## Sr2CaSnSe4 (space group P2/m)
r2SCAN+rVV10 results
heat capacity at constant volume (50 K): 88.0 J/(mol K)
heat capacity at constant volume (100 K): 155.2 J/(mol K)
heat capacity at constant volume (200 K): 186.4 J/(mol K)
heat capacity at constant volume (298 K): 193.6 J/(mol K)
heat capacity at constant volume (600 K): 198.4 J/(mol K)
heat capacity at constant volume (1000 K): 199.2 J/(mol K)

## ScSeS (space group P-1)
r2SCAN results
S_vib(50 K): 9.3 J/(mol K)
S_vib(100 K): 30.6 J/(mol K)
S_vib(200 K): 68.1 J/(mol K)
S_vib(298 K): 94.5 J/(mol K)
S_vib(600 K): 144.6 J/(mol K)
S_vib(1000 K): 182.4 J/(mol K)